{"compound": "Y2AlGe6", "space_group": "C2/m", "method": "r²SCAN", "unit-cell volume (Z = 4) [Å³]": 728.3}
{"compound": "WMoN2I2", "space_group": "P-6m2", "method": "PBE+D3(BJ)", "unit cell volume (6 atoms) [Å³]": 95.15, "volume per atom [Å³]": 15.86}
{"compound": "hexagonal-diamond germanium", "space_group": "P63/mmc", "method": "PET-OMat-S (machine-learned potential)", "conventional cell volume (4 atoms) [Å³]": 95.85}
{"compound": "Na2AgPuI6", "space_group": "R3", "method": "r2SCAN+U", "cell volume V (hexagonal axes, 30 atoms) [Å³]": 1152}